Calculated properties

C₁₀H₂₈Co₂N₂O₁₈ (space group P1̄, no. 2) by r2SCAN+U+rVV10 => enthalpy of formation -0.8 eV atom⁻¹
Y₃P₂S (space group Immm, no. 71) by r2SCAN meta-GGA => plasma frequency ωp 4.36 eV, Fermi velocity vF (rms) 8.30 ×10⁵ m/s, ρλ 21.7 ×10⁻¹⁶ Ω m², ωp,min 4.12 eV, maximum plasma energy ħω_p 4.58 eV, ρλ product along the best axis 20.2 ×10⁻¹⁶ Ω m²
C₆H₄BClF₃NO₂ (space group C2/c, no. 15) by r2SCAN+rVV10 => average F Bader charge -0.67 e
rhombohedral Al₂O₃(011̄2)/hexagonal AlN(101̄0) junction by r2SCAN+rVV10 => interfacial work of separation 1.60 J/m², minimum interfacial distance 1.85 angstrom, interface dipole potential -0.12 eV
Y₈NTe₄Se₃ (space group R3̄m, no. 166) by r2SCAN+rVV10 => real dielectric function ε1(633 nm) 0.54, imaginary part of the relative permittivity at 633 nm 8.4
KNbO3/K0.5Na0.5Ta0.5Sb0.5O3 on K0.5Na0.5Ta0.5Sb0.5O3(001) by a dielectric-dependent hybrid + SOC => valence-band offset (KNbO₃ minus K₀.₅Na₀.₅Ta₀.₅Sb₀.₅O₃) 0.623 eV, calculated Eg(KNbO₃) 2.968 eV, calculated Eg(K₀.₅Na₀.₅Ta₀.₅Sb₀.₅O₃) 5.494 eV
TlK₂AsCl₆ (space group R3, no. 146) by optB88-vdW => calculated lowest direct band-gap energy E_dir 2.322 eV
Au₃SrBa₇ (space group Cm, no. 8) by r2SCAN+rVV10 => logarithmic volume derivative of the magnetic moment -1.48
Ni2Cu3Zn4Ga (space group P4/mmm), (110) surface, no spin by r2SCAN meta-GGA => workfunction 4.8 eV
BaAg2O3 (space group Pmmn) by r2SCAN meta-GGA => cell volume per atom 17 Å3/atom
MgEuF₄ (space group Cmcm, no. 63) by r2SCAN meta-GGA => logarithmic volume derivative of the magnetic moment 0.00, B 50.9 GPa
PdEu₂H₄ (space group Pnma, no. 62) by r2SCAN meta-GGA => Eu 5d electron count per atom (filled states) 1.4, mean energy of the filled europium 5d states measured from the valence band edge -3.76 eV, Eu 4f electron count per atom (filled states) 6.9, mean energy of the filled europium 4f states measured from the valence band edge -0.27 eV, Pd 4d electron count per atom (filled states) 9.3, mean energy of the filled palladium 4d states measured from the valence band edge -3.76 eV
Ti2MoS4Se2 (space group Cm) by HSE06+D3(BJ) => calculated bandgap 0.0 eV
PbNbAs (space group P4/nmm, no. 129) by r2SCAN meta-GGA => cell volume per atom 21 Å3/atom
InPt₂Ge₂ (space group C2/m, no. 12) by r2SCAN meta-GGA => elastic constant C44 35.8 GPa, elastic constant C55 39.4 GPa, elastic constant C66 39.9 GPa, elastic constant C15 -4.7 GPa, elastic constant C25 -9.3 GPa, elastic constant C35 -17.5 GPa
Zr2N2Se (space group P63/mmc), Zr vacancy, in the growth that favours it most by r2SCAN with HSE06 band edges => defect formation energy at the valence band maximum (q = +2) 5.40 eV, defect formation energy at the valence band maximum (q = 0) 6.30 eV, defect formation energy at the valence band maximum (q = -4) 8.44 eV
Y2Ag2Al3 (space group Cmcm) by r2SCAN meta-GGA => enthalpy of formation -0.4 eV atom⁻¹
Pd₃Ag₃Te₈ (space group R3̄m, no. 166) by r2SCAN+rVV10 => L* 77, a* -1, b* 0.00, C* (CIELAB color) 1
RuMg₂O₄ (space group P4₁22, no. 91), u: 6.0, double counting: following, bands: r2scan, kelvin: 600 by r2SCAN+DMFT at 600 K with U = 6 eV, paramagnetic => DMFT gap in the paramagnetic phase 0.0 eV, largest PM-state long-lived site magnetic moment along one axis calculated with DMFT 1.59 Bohr magnetons, largest instantaneous local magnetic moment along one axis from DMFT 2.02 Bohr magnetons
YbLiSb (space group Pnma, no. 62) by r2SCAN + SOC (remark: The undoped crystal's own electrons and holes change the coefficient by 10 μV/K or more up to 10²¹ per cm³ at 300 K, up to 10²¹ at 600 K and up to 10²¹ at 900 K, and the second set's often at heavier doping and lower temperature too. Those values, of which some even have their sign reversed, hang on the overlap, and on giving electrons and holes the same relaxation time. r2SCAN can close a real gap; The holes are so heavy that they may hop rather than move in bands, which the calculation assumes) => σc/τ (undoped, 300 K) 36 ×10¹⁸ per Ω m s, σc/τ (undoped, 600 K) 66 ×10¹⁸ per Ω m s, σc/τ (undoped, 900 K) 89 ×10¹⁸ per Ω m s
tetragonal AlInAs₂(112) [zincblende (110)] with a tetragonal InGaP₂(112) [zincblende (110)] overlayer, coincidence cell 2 by r2SCAN+rVV10 with dielectric-dependent hybrid r2SCAN band edges (remark: not checked against measurements) => valence-band offset (InGaP₂ minus AlInAs₂) -0.18 eV, conduction-band offset (InGaP₂ minus AlInAs₂) 0.13 eV
VP₂O₇ (space group Fdd2, no. 43) by r2SCAN meta-GGA => incompressibility 50 GPa
YPS (space group Pnma, no. 62) by r2SCAN meta-GGA => average Bader volume per Y atom 14.1 Å³, average Bader volume per P atom 21.1 Å³, average Bader volume per S atom 24.9 Å³
Ti4Ir5Cu (space group P4/mmm) by r2SCAN meta-GGA (remark: elastically unstable) => density ρ 13.9 g/cm³
RbVO(PO₄) (rubidium vanadyl phosphate) (space group P2₁2₁2₁, no. 19), at 600 K by r2SCAN+U => median speed of heat-carrying phonons 2.1 km/s
In₂TbTlCl₆ (space group R3, no. 146) by HSE06 hybrid DFT (remark: 4f levels left out) => calculated direct gap Eg^dir 3.89 eV, calculated band gap with SOC 3.61 eV, calculated minimum direct band gap with spin-orbit coupling 3.73 eV
ScAgBaSe₃ (space group P2₁/m, no. 11), substitutional Mg on the Sc site (Mg_Sc) by r2SCAN+rVV10 with HSE06 band edges => (0/-1) CTL above the VBM 0.03 eV, (0/-1) CTL below the CBM 1.39 eV
Al₂Ca₃As₄ (space group C2/c, no. 15), substitutional vanadium on the Al site, in the growth that favours it most by r2SCAN with HSE06 band edges => defect formation energy at the valence band maximum (q = +2) 0.48 eV, defect formation energy at the valence band maximum (q = +1) 0.35 eV, defect formation energy at the valence band maximum (q = 0) 0.54 eV, defect formation energy at the valence band maximum (q = -1) 1.59 eV, defect formation energy at the valence band maximum (q = -2) 3.16 eV, defect formation energy at the valence band maximum (q = -3) 5.04 eV
Pt₃Fe₂V₃ (space group Immm, no. 71) by r2SCAN + SOC => magnetocrystalline anisotropy constant 3.19 MJ/m³, dimensionless magnetic hardness (κ) 5.07, theoretical (BH)_max 31 kJ/m³, spin part of the magnetisation 0.39 T
PaCeLi₂Te₄ (space group P2/m, no. 10) by r2SCAN+rVV10 => Te 5s electron count per atom (filled states) 1.7, EF-referenced center of mass of the occupied Te 5s partial DOS -11.59 eV, Te 5p electron count per atom (filled states) 4.6, EF-referenced center of mass of the occupied Te 5p partial DOS -3.23 eV
K3MgTi7O16 (space group P1) by r2SCAN+U => μ0M 0.032 T
Al₂RhTi₃N (space group Fd3̄m, no. 227) by r2SCAN meta-GGA => 3d-projected local density of states at the Fermi level per eV per titanium atom 0.83, 4d-projected local density of states at the Fermi level per eV per rhodium atom 0.41, 3p-projected local density of states at the Fermi level per eV per aluminum atom 0.34, 2p-projected local density of states at the Fermi level per eV per nitrogen atom 0.034